When SrCa4La (space group P4/mmm) is calculated with r2SCAN meta-GGA, the L* value is 86, the redness (a*) is -3, the color parameter b* is 8 and the CIE 1976 a,b chroma is 9.